Computed values

MgHfPtZn in P-42m by HSE12s (remark: doubtful: it includes the strain energy of another functional's geometry) -> E − E(F-43m ordering) 26.38 meV per atom